formula & symmetry & case & method & electronic specific-heat coefficient γ [mJ/(mol K²)] \\
\hline
Ni₃AuC & Pm3̄m & - & PBEsol+DMFT & 36.315 \\
Ti₄CuAg & P4/mmm & - & PBEsol+DMFT & 10.692 \\
Rh₃Al₅ & Fmm2 & - & PBEsol+DMFT & 7.344 \\
L10 VPt & - & - & PBEsol+DMFT & 4.646 \\
VWS₃Se & R3m & in the unit cell of NbWS₃Se & PBEsol+DMFT & 14.790 \\
IrNiO₄ & - & slab model of the (001) surface, ~10 Å thick, indexed on the ordered crystal's axes, outermost O replaced by N & PBEsol+DMFT & 16.008 \\
La3CoGa3Sn2 & P-62m & - & PBEsol+DMFT & 12.690 \\
Hf2TiSe6 & P-3m1 & on the lattice of Hf2TiS6 & PBEsol+DMFT & 2.034 \\
Mn₃B₄ & Immm & pressurized to 16 GPa & PBEsol+DMFT & 74.06 \\
Ti₄CoAg & P4/mmm & - & PBEsol+DMFT & 15.342 \\
LaRhNiSnSb & P4/nmm & -3% biaxial strain in the (100) plane & PBEsol+DMFT & 8.360 \\
NbAgCo₃Ni & R3m & - & PBEsol+DMFT & 35.358 \\